When the a-HfO2–crystalline Mo3AlC4 interface, with 7 interfacial O atoms per nm² is calculated with DFT (r2SCAN) (remark: a learned potential made the glass; this method failed its lab check), the effective work function (EWF) is 4.274 eV. We ran r²SCAN+rVV10 on C19H14N2 (space group P-1) and found that its elastic stiffness constant C24 is -2.4 GPa, its elastic stiffness constant C25 is -0.5 GPa, its elastic stiffness constant C26 is 0.2 GPa, its elastic stiffness constant C34 is -1.3 GPa, its elastic stiffness constant C35 is 2.4 GPa and its elastic stiffness constant C36 is 1.1 GPa.